Computed values

AuGeN in P21/m
functional: r2SCAN
unit cell volume: 1171 Å³
number of atoms in the cell: 78

Al3Co3W2 in P4mm
functional: EAM (force field)
remark: doubtful: it relaxed to a cell whose proportions differ from the given one's by over 8%
volume of the conventional unit cell: 117.6 Å³
number of formula units Z: 1

Zr3CN in R3m
functional: LDA
volume of the conventional unit cell (hexagonal axes, 15 atoms): 216.3 Å³

CuYb2BaO5 in Pnma
functional: r2SCAN+rVV10
volume of the unit cell: 470.5 Å³
number of atoms in the cell: 36

CaFe2SiO6 in C2
functional: r2SCAN
unit-cell volume (40 atoms): 458.0 Å³

B4NPAs2 in R3m
functional: PBE
unit-cell volume (hexagonal axes, 24 atoms): 275.7 Å³
volume per atom: 11.49 Å³

CdK2GeTe4 in I-4
functional: r2SCAN+SOC
unit cell volume: 611.9 Å³
number of atoms in the cell: 16

Sn2BaO3 in C2/c
functional: r2SCAN
volume of the unit cell (24 atoms): 501.8 Å³

ordered PbS0.5Se0.5 in R-3m
functional: PBEsol
conventional cell volume (hexagonal axes, 24 atoms): 648.3 Å³
volume per atom: 27.01 Å³

Ga4HgAs4S in Cm
functional: HSE06
cell volume V: 469.2 Å³
number of atoms in the cell: 20

Sn3MnV2Si3 in C2
functional: PET-OMat-S (machine-learned potential)
cell volume: 290.1 Å³
number of atoms in the cell: 18

RuLa3Sb in Pm-3m
functional: PBEsol
cell volume (5 atoms): 153.3 Å³